- BaMgAu in P-62m: PBE conventional cell volume (Z = 3) 269.2 Å³, volume per atom 29.91 Å³
- TiV5CrMo in Immm: PBEsol conventional cell volume (16 atoms) 213.5 Å³
- Sr2Au3Ag4 in Fmmm: HISS conventional cell volume 798.8 Å³, number of formula units Z 4
- Ti2Si in I4/mcm: r2SCAN conventional cell volume (12 atoms) 185.6 Å³
- SrRhSi in P4/nmm: PBE conventional cell volume (6 atoms) 147.8 Å³
- zinc-blende HgSe: HSE06 conventional cell volume 236.7 Å³, number of atoms in the cell 8
- ScPb in Cmcm: PET-MAD-S 1.6 (machine-learned potential) conventional cell volume (Z = 4) 202.2 Å³
- LiTiPt2 in Fm-3m: r2SCAN conventional cell volume 229.1 Å³, number of formula units Z 4, volume per atom 14.32 Å³
- Ta2PdRh3Al2 in I4mm: r2SCAN conventional cell volume 232.5 Å³, number of atoms in the cell 16
- Pd8Cu in I4/mmm: r²SCAN+rVV10 conventional cell volume (Z = 2) 258.9 Å³
- CuZnHgBSe4 in I-4: MACE-MPA-0 (machine-learned potential) conventional cell volume 350.0 Å³, number of atoms in the cell 16
- simple cubic Bi: MACE-MPA-0 (machine-learned potential) conventional cell volume 35.11 Å³, number of atoms in the cell 1